{"compound": "FeCo5", "space_group": "Cmmm", "method": "r²SCAN with spin–orbit coupling", "magnetic polarization J (spin only) [T]": 2.18}
{"compound": "monoclinic Na2Li2PbO4", "space_group": "C2/m", "method": "DFT (r2SCAN)", "electron effective mass for density of states calculations [m0]": 0.42, "effective DOS N_c (T = 300 K) [per cm³]": 6.8e+18, "ΔE to next CB [eV]": 3.77, "hole eff. mass [m0]": 3.7, "hole density-of-states effective mass [m0]": 6.9, "valence band effective density of states N_v at 300 K [per cm³]": 4.6e+20}
{"compound": "monoclinic K2YHfS4", "space_group": "P2/m", "method": "DFT (r2SCAN)", "theoretical energy gap [eV]": 0.00}
{"compound": "tetragonal Ge", "space_group": "P4_32_12", "method": "r²SCAN shifted to the HSE06 gap", "refractive index n (λ → ∞)": 4.89, "high-frequency relative permittivity": 23.9, "n at 589 nm": 6.48, "birefringence in the long-wavelength limit": 0.469, "Δn at 589 nm": 0.774, "energy at which direct absorption first reaches 1 per micrometre [eV]": 0.99, "measured": "Ge (Fd-3m): refractive index = 4.01 (IR window material), electronic permittivity = 16.4 (single crystal, low-frequency limit of interband (electronic) response)"}
{"compound": "monoclinic Ba4AuIn", "space_group": "C2/c", "method": "DFT (r2SCAN)", "ΔH_f [eV/atom]": -0.45}
{"compound": "Hf2TeS6", "space_group": "C2/m", "system": "interstitial Hf", "method": "hybrid DFT (HSE06)", "remark": "further charges may be stable", "(4+/3+) thermodynamic transition level above the valence band edge [eV]": 1.64, "(4+/3+) thermodynamic transition level below the conduction band edge [eV]": 0.11, "(3+/2+) thermodynamic transition level above the valence band edge [eV]": 1.69, "(3+/2+) thermodynamic transition level below the conduction band edge [eV]": 0.06, "(2+/+) thermodynamic transition level above the valence band edge [eV]": 1.73, "(2+/+) thermodynamic transition level below the conduction band edge [eV]": 0.03}
{"compound": "crystalline Ir3V on amorphous Al2O3 with 7 O/nm² between them", "method": "DFT (r2SCAN)", "remark": "a learned potential made the glass", "Φ_m,vac (separated metal slab) [eV]": 5.845, "unrelaxed interfacial separation energy per unit area [J/m^2]": 2.252}
{"compound": "trigonal AgVTeO6", "space_group": "P-31c", "method": "HSE06 with spin–orbit coupling", "intrinsic Seebeck coefficient at 600 K [μV K⁻¹]": -307, "intrinsic Seebeck coefficient at 900 K [μV K⁻¹]": -255}
{"compound": "cubic FeNi3 (110) on top of tetragonal MnIr (110)", "method": "r²SCAN+rVV10", "work of separation per unit area [J/m^2]": 4.38, "minimum interfacial distance [Å]": 2.23, "work function difference (FeNi3 minus MnIr) [eV]": -0.59}
{"compound": "Sb6O7(SO4)2", "space_group": "Ccc2", "method": "DFT (r2SCAN)", "C11 [GPa]": 61.5, "C12 [GPa]": 33.5, "C13 [GPa]": 25.7, "C22 [GPa]": 63.4, "C23 [GPa]": 26.3, "C33 [GPa]": 76.8}
{"compound": "χ-Mo5Re24", "method": "DFT (r2SCAN)", "N(E_F) including spin-orbit coupling [per eV per atom]": 0.81}
{"compound": "tetragonal Ag2PO4", "space_group": "I4/mmm", "system": "neutral vacancy on the Ag sublattice, pure-element reservoirs, 28-atom supercell", "method": "SevenNet-l3i5 (machine-learned potential)", "formation energy E_f [eV]": 0.82}
{"compound": "triclinic Sr2CoPdO6", "space_group": "P-1", "method": "hybrid DFT (HSE06)", "largest absolute integrated magnetization in any Co atomic sphere [μB]": 2.68}
{"compound": "triclinic C9H15BN8", "space_group": "P-1", "method": "r²SCAN+rVV10", "C 2p PDOS per atom integrated over occupied states": 2.7, "occupied C 2p band center relative to the valence band maximum [eV]": -4.64, "H 1s PDOS per atom integrated over occupied states": 0.7, "occupied H 1s band center relative to the valence band maximum [eV]": -5.20, "B 2p PDOS per atom integrated over occupied states": 2.1, "occupied B 2p band center relative to the valence band maximum [eV]": -2.45}
{"compound": "orthorhombic LaHf2Sn", "space_group": "Cmcm", "method": "DFT (r2SCAN)", "logarithmic volume derivative of the magnetic moment": -0.26, "incompressibility K [GPa]": 74.2}
{"compound": "rhombohedral CsAcS2", "space_group": "R-3m", "method": "r²SCAN+rVV10", "energy separation between the two highest valence bands [eV]": 0.00}
{"compound": "orthorhombic La3Ag4Au4", "space_group": "Immm", "method": "DFT (r2SCAN)", "average QTAIM atomic volume of La [Å^3]": 22.5, "average QTAIM atomic volume of Ag [Å^3]": 21.6, "average QTAIM atomic volume of Au [Å^3]": 26.2}
{"compound": "tetragonal LaSe2", "space_group": "P4/nmm", "method": "r²SCAN+rVV10", "remark": "metallic, and in good metals electrons carry most of the heat", "B/G ratio": 2.11, "longitudinal speed of sound [km/s]": 4.39, "transverse elastic wave velocity v_t [km/s]": 2.36, "mean sound velocity v_m [km/s]": 2.64, "Debye temperature [K]": 267, "κ_L,min [W/(m K)]": 0.58}
{"compound": "GaF3", "space_group": "R-3c", "system": "Zn on Ga's site, in the growth that favours it most", "method": "r²SCAN with HSE06 band edges", "remark": "further charges may be stable", "formation energy (E_F = E_g/2) [eV]": 0.44}
{"compound": "monoclinic Ag2ZnSi2", "space_group": "C2/m", "method": "hybrid DFT (HSE06)", "mean density of states in a window of roughly ±0.2 eV centred on E_F [states/eV per atom]": 0.257}
{"compound": "tetragonal Th3SbAs3", "space_group": "P4/nmm", "method": "r²SCAN+rVV10", "density [g cm⁻³]": 9.20, "energy relative to competing phases [meV/atom]": 39, "cohesive energy [eV/atom]": 5.82, "density of states at the Fermi level [per eV per atom]": 0.44}
{"compound": "triclinic Li2SrPuBr8", "space_group": "P-1", "method": "r²SCAN+rVV10", "saturation magnetization [T]": 0.12}
{"compound": "alpha-Al2O3", "space_group": "R-3c", "system": "complex formed by a Hf-for-Al substitution and a N-for-O substitution", "method": "hybrid DFT (HSE06)", "pair binding energy for (Hf_Al–N_O) (q = +2) formed from Hf_Al (q = +1) + N_O (q = +1) (positive means attraction) [eV]": -0.09, "pair binding energy for (Hf_Al–N_O) (q = +1) formed from Hf_Al (q = +1) + N_O (q = 0) (positive means attraction) [eV]": 0.11, "pair binding energy for (Hf_Al–N_O) (q = 0) formed from Hf_Al (q = +1) + N_O (q = -1) (positive means attraction) [eV]": 0.91, "pair binding energy for (Hf_Al–N_O) (q = -1) formed from Hf_Al (q = 0) + N_O (q = -1) (positive means attraction) [eV]": 0.21, "pair binding energy for (Hf_Al–N_O) (q = -2) formed from Hf_Al (q = -1) + N_O (q = -1) (positive means attraction) [eV]": -0.13}
{"compound": "monoclinic ZrSnO4", "space_group": "C2/m", "method": "PET-OMat-S+D3(BJ) (machine-learned potential)", "atomic volume [Å3/atom]": 14.7}